Simulation summary

Formula	Space group	Method	Calculated energy gap, corrected for any spin-orbit coupling, minus the depth of the self-trapped electron state below the CBM [eV]
VBiCa2O6	Cmc2_1	derived from HSE06, and from the study of self-trapping (r2SCAN, with the carrier's self-interaction removed), with any spin-orbit correction	2.08